DFT results

We ran HSEsol on a neutral Ti vacancy (site 1 of 4) in Ti5Mo3C2N2 (C2) (36-atom cell) and found that its N(E) within ~0.4 eV of E$_F$ is 0.360 states/eV per atom. We ran DFT (PBEsol) on Cd$_{\mathrm{Au}}$ in Mg$_6$AuZn (C2/m) (1 in every 4 substituted) and found that its N(E) within ~0.4 eV of E$_F$ is 0.356 states/eV per atom. When Ga$_{\mathrm{Al}}$ in Ba$_2$CaPt$_7$Al$_2$ (C2/m) (1 in every 6 substituted) is calculated with r²SCAN+SOC, the N(E) within ~0.4 eV of E$_F$ is 0.376 states/eV per atom. We ran LAK on ZrWN$_2$ (P$\bar{6}$) and found that its N(E) within ~0.4 eV of E$_F$ is 0.151 states/eV per atom. When HfTiNbSe$_6$ (R3) is calculated with LDA (VWN), the N(E) within ~0.4 eV of E$_F$ is 0.489 states/eV per atom. We ran hybrid DFT (HSE06) on Si$_{\mathrm{C}}$ (next to 3 Ta and 3 Ti) in TiTa$_5$Al$_2$C$_4$ (P$\bar{3}$m1) (Si doping level: 6.25%) and found that its N(E) within ~0.4 eV of E$_F$ is 0.197 states/eV per atom. When Zr$_{\mathrm{Ti}}$ in L12 TiPt$_3$ (Zr doping level: 12.5%) is calculated with vdW-DF-cx, the N(E) within ~0.4 eV of E$_F$ is 0.641 states/eV per atom. When Sn$_{\mathrm{Ge}}$ in Mg$_2$YCu$_2$Ge$_2$ (R$\bar{3}$m) (1 in every 8 substituted) is calculated with DFT (PBEsol), the N(E) within ~0.4 eV of E$_F$ is 0.229 states/eV per atom.